Computed values

At the HSE03 level, Rh4NiIrAl6 [I4/mmm] shows a volume of the unit cell of 311.9 Å³, a number of formula units Z of 2 and a volume per atom of 13.00 Å³. At the DFT-r2SCAN level, Pt [Fm-3m] shows a unit cell volume (4 atoms) of 61.33 Å³ and a volume per atom of 15.33 Å³. According to PBE+U, Cs2LaV2O7 [P-1] has a unit cell volume (24 atoms) of 384.0 Å³ and a volume per atom of 16.00 Å³. At the DFT-PBEsol level, Ti2TaNbO8 [Pm] shows a unit-cell volume of 132.7 Å³ and a number of formula units Z of 1.